First-principles data

Q: What does MACE-MPA-0 (machine-learned potential) give for ZnPbSi (space group P6₃/mmc)?
A: The unit cell volume (Z = 2) is 133.5 Å³.

Task: estimate the PBEsol result for MgYCu2 (space group Fm-3m).
Answer: unit cell volume (Z = 4) 282.2 Å³